Computed values

Task: estimate the r²SCAN result for La₃O₄Te [P4/mmm].
Answer: width of the hyperbolic region 1.30 eV and mean imaginary part of the interband dielectric function from 800 to 2500 nm 3.5

Task: estimate the r²SCAN result for Ga₂Cu₉Ge [P4/mmm].
Answer: width of the hyperbolic region 0.00 eV and mean imaginary part of the interband dielectric function from 800 to 2500 nm 25

Q: What does r²SCAN give for In₄Pt₂PdBa [R3̄m]?
A: The width of the hyperbolic region is 0.00 eV and the mean imaginary part of the interband dielectric function from 800 to 2500 nm is 36.

Q: What does r²SCAN give for ZrPdGa5 [P4/mmm]?
A: The width of the hyperbolic region is 0.00 eV and the mean imaginary part of the interband dielectric function from 800 to 2500 nm is 33.

Task: estimate the r²SCAN result for In₂Cu₄MnMg [P4/mmm].
Answer: width of the hyperbolic region 0.00 eV and mean imaginary part of the interband dielectric function from 800 to 2500 nm 24

Task: estimate the r²SCAN result for NdPd2Si [Pnma].
Answer: width of the hyperbolic region 0.00 eV and mean imaginary part of the interband dielectric function from 800 to 2500 nm 32

Task: estimate the r²SCAN result for Pd₆BaSi₄ [P6̄m2].
Answer: width of the hyperbolic region 0.00 eV and mean imaginary part of the interband dielectric function from 800 to 2500 nm 41

Task: estimate the r²SCAN result for Mo₂V₅ [C2/m].
Answer: width of the hyperbolic region 0.00 eV and mean imaginary part of the interband dielectric function from 800 to 2500 nm 51

Q: What does r²SCAN give for Y₃S₄ [Cmmm]?
A: The width of the hyperbolic region is 0.28 eV and the mean imaginary part of the interband dielectric function from 800 to 2500 nm is 0.17.

Task: estimate the r²SCAN result for ThAu [Cmcm].
Answer: width of the hyperbolic region 0.00 eV and mean imaginary part of the interband dielectric function from 800 to 2500 nm 41

Q: What does r²SCAN give for Pt₂PdYSi₂ [P3̄m1]?
A: The width of the hyperbolic region is 0.35 eV and the mean imaginary part of the interband dielectric function from 800 to 2500 nm is 28.

Q: What does r²SCAN give for CaPd2In5 [Immm]?
A: The width of the hyperbolic region is 0.00 eV and the mean imaginary part of the interband dielectric function from 800 to 2500 nm is 43.

Task: estimate the r²SCAN result for NbSe4 [P4/mcc].
Answer: width of the hyperbolic region 0.33 eV and mean imaginary part of the interband dielectric function from 800 to 2500 nm 4.8

Q: What does r²SCAN give for Pd [R3̄m]?
A: The width of the hyperbolic region is 0.00 eV and the mean imaginary part of the interband dielectric function from 800 to 2500 nm is 47.

Q: What does r²SCAN give for PtCaSb [P6̄m2]?
A: The width of the hyperbolic region is 0.02 eV and the mean imaginary part of the interband dielectric function from 800 to 2500 nm is 9.7.

Task: estimate the r²SCAN result for NiGe [P4/nmm].
Answer: width of the hyperbolic region 0.00 eV and mean imaginary part of the interband dielectric function from 800 to 2500 nm 26